compound	space group	system	theory	remark	specific surface energy [J m⁻²]
Ba3Ru4O12	Im-3m	(100) face	r2SCAN meta-GGA	-	0.9
Bi2Mn4O9	C2/c	(010) surface	r2SCAN meta-GGA	-	0.5
TiSi31C32	P-43m	(100) face	r2SCAN meta-GGA	may be polar	3.5
In5Se	Cm	(010) face, 7.7 Å film	MACE-MPA-0 (machine-learned potential)	doubtful: the cells may differ in a second way, such as a distortion that only some of them made, so their differences needn't come from the stated change	0.3
hexagonal SrMnO3	P63/mmc	(10-10) face, top layer half a plane of Sr2O2, then 2 O	r2SCAN+U	-	1.1
ScFe4Ga4Al4	I4/mmm	(111) surface	r2SCAN meta-GGA	-	1.6
In2SnTe	I-42d	(110) face, top layer In, then SnTe	r2SCAN+rVV10	-	0.5
PdSiS3	C2/m	(40-1) face	r2SCAN+rVV10	-	0.2
Zr3SiN	Cmcm	(100) face, 6.9 Å film	DFT (PBEsol)	-	2.5
WRuSi	Pnma	(012) face	r2SCAN meta-GGA	-	2.5
CaPrNi2O6	P21/m	(101) surface	r2SCAN meta-GGA	-	1.5
Zr4CuGe	P4/mcc	(112) face	r2SCAN meta-GGA	-	1.8